r2SCAN+rVV10 predicts that Zr2OSe3 [P-3m1] has a unit cell volume (Z = 2) of 262.7 Å³ and a volume per atom of 21.89 Å³. PBEsol gives NaCa2InCl6 [R3] a unit cell volume (hexagonal axes, Z = 3) of 829.1 Å³. CHGNet 0.3.0 (machine-learned potential) gives Ta7Fe6 [R-3m] a unit cell volume (hexagonal axes) of 571.8 Å³ and a number of atoms in the cell of 39. EAM (force field) gives Co3Fe [Pmmm] a unit cell volume of 44.92 Å³ and a number of atoms in the cell of 4. optB86b-vdW gives Ni3Sn-type CdMg3 a unit cell volume of 171.8 Å³ and a number of formula units Z of 2. r2SCAN+rVV10 predicts that Sr14Ge11N6 [Pmn21] has a unit cell volume of 1497 Å³ and a number of formula units Z of 2. r²SCAN gives GdAlO3 perovskite [Pnma] a unit cell volume of 207.4 Å³ and a number of formula units Z of 4. r2SCAN+rVV10 predicts that Sr3Li4Ge2N6 [C2/m] has a unit cell volume of 389.4 Å³ and a number of atoms in the cell of 30. PBE+D3(BJ) predicts that PtTiS2Se2 [P2/m] has a unit cell volume (6 atoms) of 118.4 Å³ and a volume per atom of 19.74 Å³. PBEsol predicts that Ir2VTeSe5 [Cm] has a unit cell volume of 360.1 Å³, a number of atoms in the cell of 18 and a volume per atom of 20.00 Å³. PBEsol predicts that ordered Mo0.5W1.5Ta [P4/mmm] has a unit cell volume (6 atoms) of 96.98 Å³. r2SCAN+rVV10 predicts that Fr2AgBr5 [I4mm] has a unit cell volume of 610.2 Å³, a number of atoms in the cell of 16 and a volume per atom of 38.14 Å³. HSE06 predicts that HgZn4Te5 [I-4] has a unit cell volume (20 atoms) of 603.2 Å³ and a volume per atom of 30.16 Å³. r²SCAN predicts that Hg2PdSr [Cmcm] has a unit cell volume of 383.7 Å³, a number of formula units Z of 4 and a volume per atom of 23.98 Å³. PBEsol gives InLa2Ge [Amm2] a unit cell volume (8 atoms) of 229.4 Å³. r2SCAN+rVV10 gives Cu3K3Sb2 [R-3m] a unit cell volume (hexagonal axes, Z = 3) of 656.4 Å³.